First-principles data

rev-vdW-DF2 run on S2Sn3Te4 (P3m1) finished: unit cell volume = 254.8 Å³, number of formula units Z = 1
HSE06 run on Se4Ti5 (I4/m) finished: conventional cell volume (Z = 2) = 319.9 Å³, volume per atom = 17.77 Å³